First-principles data

Within DFT (r2SCAN), hexagonal ScAg5 (P-62m) is found to have a cell volume V (6 atoms) of 107.1 Å³ and a volume per atom of 17.85 Å³.